According to r²SCAN, trigonal RbTlIrF6 [P-31c] has a cell volume V of 319.5 Å³ and a number of atoms in the cell of 18.
According to LDA, MgPbO2 [P4mm] has a unit cell volume of 63.28 Å³, a number of formula units Z of 1 and a volume per atom of 15.82 Å³.
At the r²SCAN level, tetragonal CoRuAl2 [P4/mmm] shows a unit cell volume of 49.68 Å³, a number of formula units Z of 1 and a volume per atom of 12.42 Å³.
At the PBEsol level, tetragonal La3GaO [P4/mmm] shows a cell volume (Z = 1) of 115.9 Å³.
At the PBEsol level, monoclinic Ca2LaYZn2 [Pm] (remark: doubtful: it relaxed to a cell whose proportions differ from the given one's by over 8%) shows a unit-cell volume (6 atoms) of 168.1 Å³.
According to Stillinger-Weber (force field), orthorhombic CdZn4SeTe4 [Imm2] has a unit cell volume of 564.3 Å³, a number of formula units Z of 2 and a volume per atom of 28.22 Å³.
According to PBEsol, tetragonal CaAgMgSi2 [I-4m2] has a unit cell volume (10 atoms) of 193.5 Å³ and a volume per atom of 19.35 Å³.
According to PBEsol, orthorhombic SrCaHfMnO6 [Pmmm] has a volume of the conventional unit cell (Z = 1) of 120.1 Å³ and a volume per atom of 12.01 Å³.
According to HSE06+D3(BJ), monoclinic HfSn2S4Se2 [Cm] has a volume of the unit cell of 409.1 Å³ and a number of atoms in the cell of 18.
According to PET-OMat-S (machine-learned potential), cubic SmAuO3 [Pm-3m] has a unit cell volume (5 atoms) of 70.33 Å³.
According to SCAN, HfTi2N3 [P-3m1] has a unit cell volume (Z = 1) of 60.88 Å³ and a volume per atom of 10.15 Å³.
At the r²SCAN level, SrAg2PbCl6 [R-3] shows a conventional cell volume (hexagonal axes) of 879.8 Å³, a number of formula units Z of 3 and a volume per atom of 29.33 Å³.
At the r²SCAN level, cubic LiSrAlH6 [F-43m] shows a conventional cell volume (36 atoms) of 398.5 Å³.
At the r2SCAN-L level, C15 NbCo2 shows a cell volume V (24 atoms) of 300.4 Å³.
According to PBEsol, tetragonal V3Si [I-42m] has a unit cell volume of 415.1 Å³ and a number of formula units Z of 8.
According to r²SCAN, hexagonal Zr5CdBi3 [P6_3/mcm] has a cell volume (18 atoms) of 411.8 Å³ and a volume per atom of 22.88 Å³.
At the r²SCAN level, Sr2SSe [R3m] shows a conventional cell volume (hexagonal axes) of 353.6 Å³, a number of atoms in the cell of 12 and a volume per atom of 29.47 Å³.
At the r²SCAN level, tetragonal CaAg2TiS4 [I-4] shows a unit cell volume of 393.2 Å³ and a number of formula units Z of 2.
At the r2SCAN+D4 level, monoclinic W3MoZn4Al8 [P2_1/m] shows a unit cell volume of 463.4 Å³ and a number of atoms in the cell of 32.
According to r2SCAN+rVV10, monoclinic Rb3CeAc2S6 [C2/m] has a unit cell volume of 756.5 Å³ and a number of formula units Z of 2.
At the r²SCAN level, MnP-type WP [Pnma] shows a volume of the conventional unit cell of 116.3 Å³ and a number of atoms in the cell of 8.
At the r2SCAN+U level, triclinic Mn3In3F11 [P1] shows a cell volume (Z = 1) of 254.0 Å³.
According to vdW-DF3-opt2, BaZn2AlSi [Fmm2] has a cell volume (20 atoms) of 423.5 Å³.
According to r²SCAN, Y2SeS2 [Immm] has a volume of the conventional unit cell of 276.8 Å³ and a number of formula units Z of 2.